Calculations on NiC4N6 (P42/mnm, tetragonal) with r2SCAN yield an effective mass of conduction electrons within the a–b plane of 2.7 m_0 and an effective electron mass in the c direction of 2.8 m_0.
With r²SCAN+rVV10, we obtain for Pd(AsF6)Br (P1) a m_h* along a of 0.97 m_0 and a m_h* (3° from c) of 43 m_0.